* Hf<sub>4</sub>InTi [C2/m, no. 12]: r²SCAN electron occupation of the 5p subshell per indium atom 2.5, indium 5p band centre (filled states only, Fermi level at zero) -2.68 eV